Q: What does HSE06 give for LaGaTeS (Pm)?
A: The computed band gap is 1.76 eV.

Q: What does HISS+SOC give for CaLa2SbN (P4/mmm)?
A: The computed band gap is 0.00 eV.

Task: estimate the r²SCAN+U result for Ca2VF8 (C2/m).
Answer: computed band gap 1.73 eV

Task: estimate the r2SCAN result for Sc6Ru5In (Immm).
Answer: computed band gap 0.00 eV

Q: What does r2SCAN give for Li4CuPu3Se8 (C2/m)?
A: The computed band gap is 0.00 eV.

Task: estimate the HSE06 result for Ba2(PO4)I (P21/c).
Answer: computed band gap 5.51 eV

Task: estimate the HSE06 result for Ni5RhSe8 (F-43m).
Answer: computed band gap 0.00 eV

Task: estimate the AM05 result for In4AlP3Bi2 (I-4m2).
Answer: computed band gap 0.00 eV